Formula	Symmetry	Theory	Remark	Result
La₃NiO₆	No. 36	PBE+U	another spin order may be lower	net moment per formula unit 3.0 μB
Ba₃SrSn₃Si	No. 38	DFT-r2SCAN	-	magnetic moment 0.00 μB per formula unit
Sr₃ZnNb₂O₉	No. 164	DFT-r2SCAN	-	total spin moment per formula unit 0.00 μB
Br2·H2O	Cmcm	r2SCAN+rVV10	-	magnetic moment 0.00 μB per formula unit
Ba₂MnS₃	No. 62	r2SCAN+rVV10	not the ground state	magnetic moment 5.00 μB/formula unit
Cs₂Ni₃SnF₁₂	No. 166	DFT-r2SCAN	another spin order may be lower	total spin moment per formula unit 2.00 μB
Ti₈MnFe₅Pd₂	No. 139	DFT-PBEsol	-	magnetic moment 0.20 μB per formula unit
Ru2FeSn	Fm-3m	DFT-r2SCAN	-	total magnetic moment 4.34 μB/formula unit
Ti₄N₃	No. 186	r2SCAN+rVV10	the magnetic order is undecided	magnetic moment per formula unit 0.67 μB
Cs₅Rb₃Eu₄Cl₁₆	No. 26	r2SCAN+rVV10	the magnetic order is undecided	total magnetic moment 28.0 μB per formula unit
CoPdNi₅	No. 44	DFT-PBEsol	another spin order may be lower	net magnetic moment 5.28 μB/formula unit
Y₂W₃O₁₂	No. 60	r2SCAN0	-	net magnetic moment per f.u. 0.00 μ_B